r²SCAN predicts that YMnFe in Imma has a N_4d(E_F) of Y in states/(eV·Y atom) of 1.05, a N_3d(E_F) of Mn in states/(eV·Mn atom) of 0.69 and a N_3d(E_F) of Fe in states/(eV·Fe atom) of 1.09.
r2SCAN+rVV10 gives CsGdMnSe3 in Cmcm (at 300 K) a percentage ratio of third-order to harmonic forces under classical thermal sampling of 21, a 100 × τ_4ph⁻¹/τ_total⁻¹ for heat-carrying modes of 13 and a coherences' conductivity κ_C as a percentage of total lattice thermal conductivity of 5.
r²SCAN predicts that V5Cr4Fe in P4/mmm has a shear elastic modulus of 72.7 GPa, an elastic modulus (E) of 185 GPa, a lateral contraction ratio ν of 0.27, a crystal density of 6.78 g/cm3, a hydrostatic bulk modulus of 135 GPa and a universal anisotropy index (5G_V/G_R + K_V/K_R − 6) of 0.69.
r²SCAN predicts that PuCuPF in P4/nmm has a N(E_F) including spin-orbit coupling of 0.17 per eV per atom.
r2SCAN+rVV10 gives P63mc AlN(10-10) on Im-3m Fe(110) (remark: this method missed its lab check) an out-of-plane static dielectric constant of the film material (bulk value) of 7.74 and an optical dielectric constant of the film's bulk crystal along the film normal of 4.19.
PBEsol gives Cd2SnSiAs4 in I-42m a wavenumber of the lowest-lying optical phonon at the Brillouin zone centre (negative if imaginary) of 43.99 cm^-1, a κ_l,avg (300 K) of 5.039 W m⁻¹ K⁻¹, a phonon thermal conductivity perpendicular to the c-axis at room temperature of 5.590 W m⁻¹ K⁻¹, a lattice thermal conductivity κ_L along c at room temperature of 3.938 W m⁻¹ K⁻¹ and an average κ_L at room temperature (isotopically pure) of 5.123 W m⁻¹ K⁻¹.
r²SCAN gives lead pyrophosphate (Pb2P2O7) in P-1 an O 2p orbital occupancy per atom of 5.0 and an O 2p-band center vs. VBM (occupied states) of -2.97 eV.
r²SCAN predicts that ScCo2AlC in Cmcm has an avg. Im ε_inter for λ from 800 to 2500 nm of 27.
r²SCAN predicts that V2Pd8Ge in Immm has a Ge 4p orbital occupancy per atom of 2.8 and a barycentre of the filled part of the Ge 4p band referenced to the Fermi energy of -4.34 eV.
r²SCAN predicts that LaBiO3 in R3c has a ΔE_f of -2.5 eV per atom.
r²SCAN gives Sb6TeSe3 in Pm (+1.2% biaxial strain in the (100) plane) a volume of 30 Å3/atom.
PBEsol gives BaCaIr2Ge6 in Amm2 an average DOS within approximately ±0.2 eV of the Fermi level of 0.375 states/eV per atom.
r2SCAN shifted to the HSE06 gap predicts that Cu2OF2 in Fddd has a refractive index extrapolated to infinite wavelength of 1.69, an optical dielectric constant of 2.87, a refractive index n (λ = 589 nm) of 1.74, a Δn (long-wavelength limit) of 0.162, an optical anisotropy Δn (589 nm) of 0.184 and an Abbe number of 20.
r2SCAN+U predicts that Pb2CeFeO6 in R3 has a magnitude of the Fe spin magnetic moment with spin-orbit coupling of 3.97 μ_B.
r²SCAN gives pseudo-hollandite RbCr5Se8 an elastic stiffness constant C11 of 92.4 GPa, an elastic stiffness constant C12 of 29.1 GPa, an elastic stiffness constant C13 of 30.6 GPa, an elastic stiffness constant C22 of 119 GPa, an elastic stiffness constant C23 of 30.8 GPa and an elastic stiffness constant C33 of 87.2 GPa.
PBEsol+D3(BJ) gives RbSbO2 in C2/c (remark: doubtful: it includes the strain energy of another functional's geometry) a ΔE_f of -1.6 eV per atom.
LDA gives Ba2IrZnO6 in Fm-3m (remark: doubtful: it includes the strain energy of another functional's geometry) a ΔE_f of -2.3 eV per atom.
HSE06 + SOC gives Ba3AlP3 in Cmce an undoped electrical conductivity over relaxation time at 900 K of 0.0022 ×10¹⁸ per Ω m s.
r2SCAN+rVV10 gives amorphous Hf56La37Si7 oxide (remark: a learned potential made the glass; this method failed its lab check; its conductivities tend to be low) a κ_AF at 600 K of 0.835 W m⁻¹ K⁻¹.
HSE06 predicts that a Ge_B center (site 2 of 2) in beta-NiB4O7 (6.25% Ge) (remark: doubtful) has a computed widest band gap in the vicinity of the Fermi level of 1.331 eV.
r²SCAN gives Sr2Zn2SnSi in P-6m2 a Re(ε) at 633 nm of 8.0 and an imaginary part of the dielectric constant at a wavelength of 633 nm of 19.
r²SCAN predicts that Sc4Pt2Ag3 in P-3m1 has a CIE 1976 lightness of 77, a CIELAB a* of 7, a b* of 19 and a CIE 1976 a,b chroma of 21.
SCAN0 predicts that AlBP2 in P3m1 (-1% uniaxial strain along [11-20]) has a computed bandgap of 1.9 eV.
r2SCAN+rVV10 predicts that C8H14CaN4O8S2 in P-1 has an E(VB) − E(VB−1) of 0.00 eV.